When Pd7In (I4/mmm) is calculated with DFT-r2SCAN (remark: metallic, and in good metals electrons carry most of the heat), the Pugh's ratio B/G is 4.25, the longitudinal elastic wave velocity (v_l) is 4.43 km s⁻¹, the transverse speed of sound is 1.88 km s⁻¹, the average elastic wave velocity v_m is 2.12 km s⁻¹, the T_D is 254 K and the minimum lattice contribution to the thermal conductivity is 0.73 W m⁻¹ K⁻¹.
When Co(CH4N2S)2(SCN)2 (P-1) is calculated with r²SCAN+rVV10, the Pugh's ratio B/G is 1.91, the longitudinal elastic wave velocity (v_l) is 4.40 km s⁻¹, the transverse speed of sound is 2.44 km s⁻¹, the average elastic wave velocity v_m is 2.72 km s⁻¹, the T_D is 356 K and the minimum lattice contribution to the thermal conductivity is 1.0 W m⁻¹ K⁻¹.
We ran DFT-r2SCAN on Sr3Te4O11 (P-1) and found that its Pugh's ratio B/G is 1.76, its longitudinal elastic wave velocity (v_l) is 3.68 km s⁻¹, its transverse speed of sound is 2.09 km s⁻¹, its average elastic wave velocity v_m is 2.33 km s⁻¹, its T_D is 271 K and its minimum lattice contribution to the thermal conductivity is 0.67 W m⁻¹ K⁻¹.
We ran DFT-r2SCAN on Ni4LaSb12 (Im-3) (remark: metallic, and in good metals electrons carry most of the heat) and found that its Pugh's ratio B/G is 2.90, its longitudinal elastic wave velocity (v_l) is 3.89 km s⁻¹, its transverse speed of sound is 1.89 km s⁻¹, its average elastic wave velocity v_m is 2.12 km s⁻¹, its T_D is 221 K and its minimum lattice contribution to the thermal conductivity is 0.52 W m⁻¹ K⁻¹.
When Al12GaMg16 (Cm) is calculated with DFT-r2SCAN (remark: metallic, and in good metals electrons carry most of the heat), the Pugh's ratio B/G is 2.15, the longitudinal elastic wave velocity (v_l) is 6.21 km s⁻¹, the transverse speed of sound is 3.33 km s⁻¹, the average elastic wave velocity v_m is 3.71 km s⁻¹, the T_D is 411 K and the minimum lattice contribution to the thermal conductivity is 0.99 W m⁻¹ K⁻¹.
When pyrochlore Y2Hf2O7 (Fd-3m) is calculated with DFT-r2SCAN, the Pugh's ratio B/G is 1.77, the longitudinal elastic wave velocity (v_l) is 6.52 km s⁻¹, the transverse speed of sound is 3.70 km s⁻¹, the average elastic wave velocity v_m is 4.12 km s⁻¹, the T_D is 521 K and the minimum lattice contribution to the thermal conductivity is 1.4 W m⁻¹ K⁻¹.
When Co2Hf2Si (Cmmm) is calculated with DFT-r2SCAN (remark: metallic, and in good metals electrons carry most of the heat), the Pugh's ratio B/G is 2.05, the longitudinal elastic wave velocity (v_l) is 4.50 km s⁻¹, the transverse speed of sound is 2.45 km s⁻¹, the average elastic wave velocity v_m is 2.73 km s⁻¹, the T_D is 326 K and the minimum lattice contribution to the thermal conductivity is 0.84 W m⁻¹ K⁻¹.
We ran DFT-r2SCAN on Na2Ge2S5 (Cmcm) and found that its Pugh's ratio B/G is 2.76, its longitudinal elastic wave velocity (v_l) is 3.36 km s⁻¹, its transverse speed of sound is 1.66 km s⁻¹, its average elastic wave velocity v_m is 1.86 km s⁻¹, its T_D is 191 K and its minimum lattice contribution to the thermal conductivity is 0.44 W m⁻¹ K⁻¹.
We ran DFT-r2SCAN on RhFe2Ti3 (P4/mmm) (remark: metallic, and in good metals electrons carry most of the heat) and found that its Pugh's ratio B/G is 1.92, its longitudinal elastic wave velocity (v_l) is 6.06 km s⁻¹, its transverse speed of sound is 3.36 km s⁻¹, its average elastic wave velocity v_m is 3.74 km s⁻¹, its T_D is 465 K and its minimum lattice contribution to the thermal conductivity is 1.2 W m⁻¹ K⁻¹.
When Co2TmB2C (I4/mmm) is calculated with DFT-r2SCAN (remark: metallic, and in good metals electrons carry most of the heat), the Pugh's ratio B/G is 2.20, the longitudinal elastic wave velocity (v_l) is 6.05 km s⁻¹, the transverse speed of sound is 3.22 km s⁻¹, the average elastic wave velocity v_m is 3.60 km s⁻¹, the T_D is 490 K and the minimum lattice contribution to the thermal conductivity is 1.5 W m⁻¹ K⁻¹.
When CdIn2SiAs4 (I-42m) is calculated with r²SCAN+rVV10, the Pugh's ratio B/G is 2.09, the longitudinal elastic wave velocity (v_l) is 4.45 km s⁻¹, the transverse speed of sound is 2.41 km s⁻¹, the average elastic wave velocity v_m is 2.68 km s⁻¹, the T_D is 270 K and the minimum lattice contribution to the thermal conductivity is 0.59 W m⁻¹ K⁻¹.
When Ba3CaAl8 (R3m) is calculated with DFT-r2SCAN (remark: metallic, and in good metals electrons carry most of the heat), the Pugh's ratio B/G is 1.41, the longitudinal elastic wave velocity (v_l) is 4.92 km s⁻¹, the transverse speed of sound is 2.97 km s⁻¹, the average elastic wave velocity v_m is 3.29 km s⁻¹, the T_D is 337 K and the minimum lattice contribution to the thermal conductivity is 0.72 W m⁻¹ K⁻¹.